Crystal; Symmetry; Case; Theory; Result
santarosaite (copper metaborate); -; (110) surface, outermost layer O, subsurface CuBO, from the bulk band edges; r2SCAN meta-GGA; surface electron affinity 6.1 eV
Sc5PtIn4; P4/mmm; -; r2SCAN meta-GGA; "interband ε2 (3 eV) 12; interband ε2 (5 eV) 11"